Calculated properties

With PBE0, we obtain for Ra16Lu8Ta7NbO48 (Fm-3m) a total magnetic moment per atom of 0.0 Bohr magnetons per atom. Calculations on tetragonal Sc10Zr5Ru10Ag9Ga (I4) with DFT-PBEsol yield a total magnetic moment per atom of 0.0 Bohr magnetons per atom. Calculations on Bi2Mg8O11 (C2) with r²SCAN+U yield a total magnetic moment per atom of 0.0 Bohr magnetons per atom. Calculations on Fe4CoNi15 (P4/mmm) with DFT-HSE06 yield a total magnetic moment per atom of 1.4 Bohr magnetons per atom. Calculations on Sc5Ga2Te (I4/mcm) with DFT-r2SCAN yield a total magnetic moment per atom of 0.4 Bohr magnetons per atom. Calculations on orthorhombic Sr5MnFe4O10 (Cmmm) with r²SCAN+U yield a total magnetic moment per atom of 0.2 Bohr magnetons per atom. With DFT-r2SCAN, we obtain for Rb3In3RhO8 (R-3m) a total magnetic moment per atom of 0.1 Bohr magnetons per atom. Calculations on NiZrO3 (R-3) with PBEsol0 yield a total magnetic moment per atom of 0.4 Bohr magnetons per atom.